First-principles data

Crystal; Symmetry; Functional; Remark; Result
Ga2Al3As5; Cm; r2SCAN; -; unit cell volume (20 atoms) 456.8 Å³
SrMg2Pt; Cmcm; r2SCAN; -; unit cell volume (16 atoms) 398.4 Å³
NbN; P63mc; PBEsol; -; unit cell volume (4 atoms) 51.52 Å³
BeCdO2; P3m1; PBE; -; "unit cell volume 45.47 Å³; number of formula units Z 1; volume per atom 11.37 Å³"
Ca2PdN; Cmcm; r2SCAN; -; "unit cell volume (16 atoms) 302.7 Å³; volume per atom 18.92 Å³"
Nb3W2Mo; P2/m; PET-OMat-S (machine-learned potential); -; "unit cell volume 102.3 Å³; number of formula units Z 1"
KEuHfWO6; F-43m; MACE-MPA-0 (machine-learned potential); -; "unit cell volume 547.4 Å³; number of atoms in the cell 40"
SiP; C2/m; HSE06; -; "unit cell volume 567.1 Å³; number of atoms in the cell 24; volume per atom 23.63 Å³"
Sr2GaAsO6; Fm-3m; r2SCAN; -; "unit cell volume 446.4 Å³; number of formula units Z 4"
MgZn4S3Se2; I-4m2; HSE06; -; "unit cell volume 434.2 Å³; number of formula units Z 2"
CaPdAgZn; R3m; WC; -; unit cell volume (hexagonal axes, 12 atoms) 242.7 Å³
Zn2Ge2TeSe; Pm; WC; -; "unit cell volume (6 atoms) 123.7 Å³; volume per atom 20.62 Å³"
ZrV4Hf; F-43m; optB88-vdW; -; "unit cell volume 389.0 Å³; number of atoms in the cell 24"
Hf2TiNiSi4; Pm; PBE; -; "unit cell volume (8 atoms) 123.4 Å³; volume per atom 15.42 Å³"
Cs2Tl4SbF9; P1; r2SCAN+rVV10; -; unit cell volume (Z = 1) 333.3 Å³
Ni2P3S; P21; r2SCAN; -; "unit cell volume 164.6 Å³; number of atoms in the cell 12"
rutile GeO2; -; LDA; -; "unit cell volume 55.41 Å³; number of formula units Z 2"
Ga5AlP4Sb2; Cm; SOGGA; -; "unit cell volume (Z = 2) 542.2 Å³; volume per atom 22.59 Å³"
BiAuTe; P3m1; r2SCAN+D4; -; "unit cell volume 80.70 Å³; number of atoms in the cell 3; volume per atom 26.90 Å³"
NaSi; C2/c; r2SCAN; -; "unit cell volume (32 atoms) 757.1 Å³; volume per atom 23.66 Å³"
MgNiO(OH)F; P3m1; r2SCAN+U; -; "unit cell volume (Z = 4) 231.6 Å³; volume per atom 9.650 Å³"
KV3O8; P21/m; r2SCAN+rVV10; -; "unit cell volume (Z = 2) 307.0 Å³; volume per atom 12.79 Å³"
BaSrGaSi; Amm2; r2SCAN; -; "unit cell volume (Z = 2) 255.8 Å³; volume per atom 31.98 Å³"
Ni6BiSb; Cmmm; vdW-DF2; doubtful: it relaxed to a cell whose proportions differ from the given one's by over 8%; "unit cell volume (Z = 2) 241.4 Å³; volume per atom 15.09 Å³"
Bi2GaSe4; R-3m; optB88-vdW; -; unit cell volume (hexagonal axes, Z = 3) 571.6 Å³
SrZn; Pnma; r2SCAN+rVV10; -; "unit cell volume (8 atoms) 246.7 Å³; volume per atom 30.84 Å³"
hexagonal close-packed Li; -; PBE; -; "unit cell volume (2 atoms) 40.51 Å³; volume per atom 20.25 Å³"
Na2UO2Se2; C2/m; r2SCAN; -; unit cell volume (Z = 2) 292.3 Å³
ZrVGe; P4/nmm; r2SCAN; -; "unit cell volume 101.9 Å³; number of atoms in the cell 6"
PdAu6Al; Amm2; r2SCAN; -; "unit cell volume (16 atoms) 268.8 Å³; volume per atom 16.80 Å³"
AlCrO2(OH)2; Pm; r2SCAN+U; -; "unit cell volume 59.44 Å³; number of atoms in the cell 8"
Zn5S4Te; I-4m2; PET-MAD-S 1.6 (machine-learned potential); -; "unit cell volume 424.4 Å³; number of formula units Z 2"